{"compound": "Cd₂MgS₂Se", "space_group": "Imm2", "method": "r²SCAN", "minimum optical phonon frequency ω_min at the Γ point (imaginary modes negative) [1/cm]": 50.25, "mean linear thermal expansivity at 300 K [10⁻⁶/K]": 3.776, "Grüneisen γ(300 K)": 0.435, "heat capacity at constant pressure (300 K) [J/(mol K)]": 138.60, "S(298.15 K) [J/(mol K)]": 210.42}
{"compound": "scandium vanadate (ScVO4)", "space_group": "Cmcm", "method": "PET-OMAD-S (machine-learned potential)", "minimum optical phonon frequency ω_min at the Γ point (imaginary modes negative) [1/cm]": 128.9, "mean linear thermal expansivity at 300 K [10⁻⁶/K]": 5.966, "Grüneisen γ(300 K)": 0.598, "heat capacity at constant pressure (300 K) [J/(mol K)]": 110.70, "S(298.15 K) [J/(mol K)]": 108.54, "measured": "ScVO4 (zircon, I41/amd): linear thermal expansion coefficient 4.05 10⁻⁶/K (along a, 293 to 1473 K, high-temperature XRD)"}
{"compound": "TiRu2Si", "space_group": "Fm-3m", "method": "r²SCAN", "minimum optical phonon frequency ω_min at the Γ point (imaginary modes negative) [1/cm]": 265.8, "mean linear thermal expansivity at 300 K [10⁻⁶/K]": 6.335, "Grüneisen γ(300 K)": 1.838, "heat capacity at constant pressure (300 K) [J/(mol K)]": 89.16, "S(298.15 K) [J/(mol K)]": 92.72}
{"compound": "In3NPAs", "space_group": "Imm2", "method": "r²SCAN", "minimum optical phonon frequency ω_min at the Γ point (imaginary modes negative) [1/cm]": 50.08, "mean linear thermal expansivity at 300 K [10⁻⁶/K]": 4.715, "Grüneisen γ(300 K)": 0.685, "heat capacity at constant pressure (300 K) [J/(mol K)]": 134.76, "S(298.15 K) [J/(mol K)]": 192.06}
{"compound": "Sn₂PbSe₃", "space_group": "P3̄m1", "method": "PBEsol", "minimum optical phonon frequency ω_min at the Γ point (imaginary modes negative) [1/cm]": 41.60, "mean linear thermal expansivity at 300 K [10⁻⁶/K]": 20.36, "basal-plane linear expansion coefficient α_⊥ at 300 K [10⁻⁶/K]": 21.43, "linear expansion coefficient α_∥c at 300 K [10⁻⁶/K]": 18.23, "Grüneisen γ(300 K)": 2.232, "heat capacity at constant pressure (300 K) [J/(mol K)]": 153.18}
{"compound": "antifluorite Na2S", "space_group": "Fm-3m", "method": "PET-OMAD-S (machine-learned potential)", "minimum optical phonon frequency ω_min at the Γ point (imaginary modes negative) [1/cm]": 185.7, "mean linear thermal expansivity at 300 K [10⁻⁶/K]": 32.64, "Grüneisen γ(300 K)": 1.633, "heat capacity at constant pressure (300 K) [J/(mol K)]": 74.10, "S(298.15 K) [J/(mol K)]": 97.80, "measured": "heat capacity 82.8 J/(mol K) (298 K), standard entropy 23.5 cal/(mol K) (298 K)"}
{"compound": "scandium arsenate (ScAsO4)", "space_group": "P2₁/c", "method": "r²SCAN", "minimum optical phonon frequency ω_min at the Γ point (imaginary modes negative) [1/cm]": 117.2, "mean linear thermal expansivity at 300 K [10⁻⁶/K]": 3.985, "Grüneisen γ(300 K)": 0.857, "heat capacity at constant pressure (300 K) [J/(mol K)]": 106.20, "S(298.15 K) [J/(mol K)]": 90.96}
{"compound": "Ni₂TaMg", "space_group": "P4/mmm", "method": "PBEsol", "minimum optical phonon frequency ω_min at the Γ point (imaginary modes negative) [1/cm]": 146.0, "mean linear thermal expansivity at 300 K [10⁻⁶/K]": 7.061, "Grüneisen γ(300 K)": 0.886, "heat capacity at constant pressure (300 K) [J/(mol K)]": 96.60, "S(298.15 K) [J/(mol K)]": 135.60}
{"compound": "CuYOSe", "space_group": "P4/nmm", "method": "PBEsol", "minimum optical phonon frequency ω_min at the Γ point (imaginary modes negative) [1/cm]": 57.43, "⟨ε_∞⟩": 8.356, "mean linear thermal expansivity at 300 K [10⁻⁶/K]": 15.53, "Grüneisen γ(300 K)": 1.801, "heat capacity at constant pressure (300 K) [J/(mol K)]": 91.36, "S(298.15 K) [J/(mol K)]": 126.36}
{"compound": "Al₅Nb₃", "space_group": "Cmmm", "method": "r²SCAN", "minimum optical phonon frequency ω_min at the Γ point (imaginary modes negative) [1/cm]": 126.3, "mean linear thermal expansivity at 300 K [10⁻⁶/K]": 8.097, "Grüneisen γ(300 K)": 1.514, "heat capacity at constant pressure (300 K) [J/(mol K)]": 182.16, "S(298.15 K) [J/(mol K)]": 198.24}
{"compound": "TaPdSi", "space_group": "Pnma", "method": "PBEsol", "minimum optical phonon frequency ω_min at the Γ point (imaginary modes negative) [1/cm]": 84.45, "mean linear thermal expansivity at 300 K [10⁻⁶/K]": 7.713, "Grüneisen γ(300 K)": 2.010, "heat capacity at constant pressure (300 K) [J/(mol K)]": 69.60, "S(298.15 K) [J/(mol K)]": 90.60}
{"compound": "AgAuYMg", "space_group": "F4̄3m", "method": "PBEsol", "minimum optical phonon frequency ω_min at the Γ point (imaginary modes negative) [1/cm]": 66.87, "mean linear thermal expansivity at 300 K [10⁻⁶/K]": 15.55, "Grüneisen γ(300 K)": 1.969, "heat capacity at constant pressure (300 K) [J/(mol K)]": 100.72, "S(298.15 K) [J/(mol K)]": 175.60}
{"compound": "TaHf₃C₄", "space_group": "Pmmm", "method": "PBEsol", "minimum optical phonon frequency ω_min at the Γ point (imaginary modes negative) [1/cm]": 117.7, "mean linear thermal expansivity at 300 K [10⁻⁶/K]": 5.303, "Grüneisen γ(300 K)": 1.690, "heat capacity at constant pressure (300 K) [J/(mol K)]": 150.96, "S(298.15 K) [J/(mol K)]": 157.76}
{"compound": "SnTe₃", "space_group": "P4/mmm", "method": "PBEsol", "minimum optical phonon frequency ω_min at the Γ point (imaginary modes negative) [1/cm]": 38.79, "mean linear thermal expansivity at 300 K [10⁻⁶/K]": 19.66, "basal-plane linear expansion coefficient α_⊥ at 300 K [10⁻⁶/K]": 13.71, "linear expansion coefficient α_∥c at 300 K [10⁻⁶/K]": 31.56, "Grüneisen γ(300 K)": 2.273, "heat capacity at constant pressure (300 K) [J/(mol K)]": 103.60}
{"compound": "Al₃CuP₂Se₂", "space_group": "P4̄m2", "method": "PET-OMAD-S (machine-learned potential)", "minimum optical phonon frequency ω_min at the Γ point (imaginary modes negative) [1/cm]": 67.21, "mean linear thermal expansivity at 300 K [10⁻⁶/K]": 5.375, "Grüneisen γ(300 K)": 0.711, "heat capacity at constant pressure (300 K) [J/(mol K)]": 175.44, "S(298.15 K) [J/(mol K)]": 219.28}
{"compound": "PtScAs", "space_group": "F4̄3m", "method": "r²SCAN", "minimum optical phonon frequency ω_min at the Γ point (imaginary modes negative) [1/cm]": 151.8, "mean linear thermal expansivity at 300 K [10⁻⁶/K]": 9.250, "Grüneisen γ(300 K)": 1.781, "heat capacity at constant pressure (300 K) [J/(mol K)]": 71.28, "S(298.15 K) [J/(mol K)]": 100.80}